Q: What does SevenNet-l3i5 (machine-learned potential) give for NbMn<sub>2</sub> Laves phase?
A: The unit-cell volume (12 atoms) is 159.1 Å³ and the volume per atom is 13.26 Å³.